DFT results

C32 Fe1 Hf25 Zr6 in No. 221, double counting: fixed, bands: r2scan, kelvin: 600
functional: r2SCAN+DMFT at 600 K with a fixed double counting
minimum of the magnetic-ion character at the VBM and at the CBM (DMFT, 0 if gapless or if the gap is set by a wide band): 0.00 %

InRu2O6 in P42/mnm, j: 1.0, double counting: following, bands: r2scan, kelvin: 600
functional: r2SCAN+DMFT at 600 K with J = 1 eV
minimum of the magnetic-ion character at the VBM and at the CBM (DMFT, 0 if gapless or if the gap is set by a wide band): 0.00 %

CaYMn4Ge4 in P4/mmm
functional: PBEsol+DMFT at 600 K with a fixed double counting
minimum of the magnetic-ion character at the VBM and at the CBM (DMFT, 0 if gapless or if the gap is set by a wide band): 0.00 %

NiPd2Ag in P4/mmm, double counting: fixed, bands: r2scan, kelvin: 600
functional: r2SCAN+DMFT at 600 K with a fixed double counting
minimum of the magnetic-ion character at the VBM and at the CBM (DMFT, 0 if gapless or if the gap is set by a wide band): 0.00 %

Fe5 Si3 in No. 140, double counting: fixed, bands: pbesol, kelvin: 300
functional: PBEsol+DMFT at 300 K with a fixed double counting
minimum of the magnetic-ion character at the VBM and at the CBM (DMFT, 0 if gapless or if the gap is set by a wide band): 0.00 %

Co1 Rh1 Sr2 in No. 160, double counting: fixed, bands: pbesol, kelvin: 300
functional: PBEsol+DMFT at 300 K with a fixed double counting
minimum of the magnetic-ion character at the VBM and at the CBM (DMFT, 0 if gapless or if the gap is set by a wide band): 0.00 %

HfTi3O8 in P2/c
functional: r2SCAN+DMFT at 600 K
minimum of the magnetic-ion character at the VBM and at the CBM (DMFT, 0 if gapless or if the gap is set by a wide band): 0.00 %

N3 Sc2 Ti2 in No. 12
functional: PBEsol+DMFT at 600 K with a fixed double counting
minimum of the magnetic-ion character at the VBM and at the CBM (DMFT, 0 if gapless or if the gap is set by a wide band): 0.00 %

Ir5 Mn3 Nb1 in No. 146, double counting: fixed, kelvin: 600
functional: r2SCAN+DMFT at 600 K with a fixed double counting
minimum of the magnetic-ion character at the VBM and at the CBM (DMFT, 0 if gapless or if the gap is set by a wide band): 0.00 %

Rb2Na2InTi4SbTe8 in Cm, double counting: fixed, kelvin: 600
functional: PBEsol+DMFT at 600 K with a fixed double counting
minimum of the magnetic-ion character at the VBM and at the CBM (DMFT, 0 if gapless or if the gap is set by a wide band): 0.00 %

N1 Ta1 Ti1 in No. 156, double counting: fixed, bands: r2scan, kelvin: 600
functional: r2SCAN+DMFT at 600 K with a fixed double counting
minimum of the magnetic-ion character at the VBM and at the CBM (DMFT, 0 if gapless or if the gap is set by a wide band): 0.00 %

Ni1 Pd5 Te1 in No. 123, double counting: fixed, bands: pbesol, kelvin: 600
functional: PBEsol+DMFT at 600 K with a fixed double counting
minimum of the magnetic-ion character at the VBM and at the CBM (DMFT, 0 if gapless or if the gap is set by a wide band): 0.00 %